First-principles data

compound	symmetry	case	lab value	functional	calculated E_gap [eV]
Eu2SeAt2	R-3m	-	-	HSE06	1.67
HgS	Pnma	-	HgS (P3121): band gap 2.1 eV (red form)	HSE06	2.62
Zn3TeSe2	Cc	-	-	GW (G₀W₀@r2SCAN)	2.55
orthorhombic SrK4Si3O9	Ama2, orthorhombic	-	-	HSE06	5.97
monoclinic UAuTlTe3	P2_1/m, monoclinic	-	-	HSE06	0.42
orthorhombic MgCa3S4	Cmmm, orthorhombic	-	-	HSE06	3.56
Mn2Co3Al	Cmmm	(100) surface, 7.9 Å film	-	r2SCAN	0.00
rhombohedral BiSbAs2	R3m, rhombohedral	ε_[1-100] = +1%, uniaxial	-	HSEsol	0.00